Formula; Symmetry; System; Theory; Remark; Result
ordered PbSe0.25S0.75; R-3m, #166; -; r2SCAN+rVV10; -; "G 32 GPa; modulus of elasticity 82 GPa"
Mg2Ni3In3; P63/mcm, #193; -; r²SCAN; -; "CIE 1976 lightness 80; colour parameter a* 7; CIELAB b* -2; C*_ab 7"
C18H36Cl4N8O6Pt; P-1; -; r2SCAN+SOC; -; "VB spin splitting 0.00 meV; linear spin-splitting coefficient for holes 0.00 eV Å; conduction-band spin splitting 0.00 meV; conduction-band spin-splitting coefficient α 0.00 eV Å"
Cu3MgCo4O12; Im-3, #204; -; r2SCAN+U; -; "n(Cu 3d) per atom summed over filled states 9.1; occupied Cu 3d band centre relative to E_F -4.17 eV; n(Co 3d) per atom summed over filled states 7.1; occupied Co 3d band centre relative to E_F -2.85 eV; n(O 2p) per atom summed over filled states 5.0; occupied O 2p band centre relative to E_F -3.58 eV"
Pm-3m CoAl(111) on R-3m KSmS2(0001), fit 4; -; -; r2SCAN+rVV10; this method failed a lab check: work of separation; work of separation 0.387 J/m^2
ordered ZnTe0.25Se0.75; Pm-3m, #221; -; r²SCAN; -; electronic DOS in a window of about ±0.2 eV centered on the Fermi energy 0.332 states/eV per atom
Na3AgO2; Ibam, #72; N-on-O substitution; r2SCAN with HSE06 band edges; -; "charge-state transition level (0/-1) referenced to the VBM 1.61 eV; charge-state transition level (0/-1) under the CBM 0.67 eV"
Tl3Sc2PaS6; C2/m, #12; -; r2SCAN+rVV10; -; "Tl 6s partial density of states at the Fermi level per eV per Tl atom 0.024; Tl 6p partial density of states at the Fermi level per eV per Tl atom 0.75; Sc 3d partial density of states at the Fermi level per eV per Sc atom 0.31; Pa 6d partial density of states at the Fermi level per eV per Pa atom 0.13; Pa 5f partial density of states at the Fermi level per eV per Pa atom 0.59; S 3p partial density of states at the Fermi level per eV per S atom 0.055"
TaPt; Cmcm, #63; -; PET-OMAD-S (machine-learned potential); without LO-TO splitting; highest-frequency Γ mode without LO–TO splitting 191 cm⁻¹
HfRuCoZn; F-43m, #216; -; MACE-MPA-0 (machine-learned potential); -; min. optical phonon freq. at Γ (imag. as negative) 151.2 cm⁻¹
IrGe2; C2/m, #12; (20-1) surface plane, Ge-terminated, with Ge and Ir beneath; r²SCAN; -; perpendicular relaxation of the outermost germanium atoms away from the slab's central plane 0.01 Å
sodium zinc phosphate; I-4, #82; -; r2SCAN shifted to the HSE06 gap; -; "long-wavelength limit of the optical refractive index n_∞ 1.54; high-frequency dielectric constant ε_∞ 2.37; refractive index n (λ = 589 nm) 1.55; long-wavelength refractive-index anisotropy 0.011; refractive-index anisotropy at 589 nm 0.011; V_d 69"